Computed values

| formula | space group | case | functional | remark | (+/-) charge transition level above the VBM [eV] | (+/-) charge transition level below the CBM [eV] |
|---|---|---|---|---|---|---|
| hexagonal ordered Sr0.5Ca0.5P | #189 | hydrogen in an interstitial position | DD-RSH-CAM | - | 0.41 | 0.94 |
| orthorhombic CsHoZnTe3 | #63 | substitutional aluminum on the zinc site | DD-RSH-CAM | 4f levels left out | 2.19 | 0.24 |